First-principles data

Calculations on FeRh3Pt12 (space group P4/mmm) with r²SCAN yield a Js of 0.50 T and a spin polarization P at the Fermi energy of -10 %.